Within r2SCAN with HSE06 band edges, a N_O center in aluminum molybdenum oxide (Al2MoO6) (space group #136) (Wyckoff 8j, (x, y, z) = (0.3, 0.3, 0.33), defect E_f minimized over growth conditions) is found to have a defect formation enthalpy with the Fermi energy at midgap of 3.63 eV.
Within r2SCAN with HSE06 band edges, a Va_Sr center in SrCuTeF (space group #129) (at the allowed chemical potentials that minimize its formation energy) (remark: further charges may be stable) is found to have a defect formation enthalpy with the Fermi energy at midgap of -0.68 eV.